First-principles data

According to r2SCAN+rVV10, Li4TlBr5 [P3m1] has a calculated direct gap E_g,dir with spin-orbit coupling included of 2.57 eV.